Computed values

Calculations on Zr3CTe (space group Cmcm, orthorhombic) with DFT-r2SCAN yield a unit-cell volume (Z = 4) of 377.2 Å³.
Calculations on Mn4Fe3 (space group I4/mmm, tetragonal) with DFT-r2SCAN yield a cell volume of 180.7 Å³ and a number of formula units Z of 2.
Calculations on Cs2AgTaS4 (space group Fddd, orthorhombic) with PET-MAD-S 1.6 (machine-learned potential) yield a cell volume V of 2109 Å³ and a number of atoms in the cell of 64.
With DFT-r2SCAN, we obtain for Ir7Al (space group Fm-3m, cubic) a unit cell volume of 451.5 Å³, a number of formula units Z of 4 and a volume per atom of 14.11 Å³.
With DFT-HSE06, we obtain for LaY2TaO7 (space group Cmcm, orthorhombic) a cell volume V of 600.2 Å³ and a number of formula units Z of 4.
Calculations on CsErS2 (space group P63/mmc) with r2SCAN+rVV10 yield a unit cell volume of 222.9 Å³ and a number of formula units Z of 2.
With DFT-r2SCAN, we obtain for CdAs2 (cadmium diarsenide) (space group I4122, tetragonal) a volume of the conventional unit cell (Z = 4) of 305.3 Å³.
Calculations on Lu2Au2In (space group P4/mbm, tetragonal) with DFT-r2SCAN yield a conventional cell volume of 221.1 Å³ and a number of atoms in the cell of 10.
With DFT-PBE, we obtain for Ho2NdMn13B2 (space group C222, orthorhombic) a unit cell volume of 499.3 Å³ and a number of atoms in the cell of 36.
With DFT-PBEsol, we obtain for KSn2Se4 (space group Cm, monoclinic) a unit cell volume of 899.5 Å³, a number of atoms in the cell of 28 and a volume per atom of 32.13 Å³.
With HSE06+D3(BJ), we obtain for Al2SnSi3O11 (space group P1) a volume of the unit cell of 224.1 Å³, a number of atoms in the cell of 17 and a volume per atom of 13.18 Å³.
With MACE-MPA-0 (machine-learned potential), we obtain for CoCuAl2 (space group Cmmm, orthorhombic) a volume of the conventional unit cell (24 atoms) of 349.7 Å³ and a volume per atom of 14.57 Å³.